Simulation summary

## YRuSi (Pnma)
DFT (r2SCAN) results
net magnetic moment μ: 0.00 Bohr magnetons per atom

## KIrSe2 (R-3m)
DFT (r2SCAN) results
net magnetic moment μ: 0.00 Bohr magnetons per atom

## Sc2RhIr (P4/mmm)
DFT (r2SCAN) results
net magnetic moment μ: 0.00 Bohr magnetons per atom

## Li2FeVO4 (P1)
r2SCAN+U results
net magnetic moment μ: 0.00 Bohr magnetons per atom

## Rb2CrBr4 (I4/mmm)
r2SCAN+U results
net magnetic moment μ: 0.00 Bohr magnetons per atom

## LiClO4 (lithium perchlorate) (P-43m)
hybrid DFT (HSE06) results
net magnetic moment μ: 0.00 Bohr magnetons per atom

## Bi2ZrS5 (C2/m)
r2SCAN+rVV10 results
net magnetic moment μ: 0.00 Bohr magnetons per atom

## UTeO6 (Cmcm)
HSE06+D3 results
net magnetic moment μ: 0.00 Bohr magnetons per atom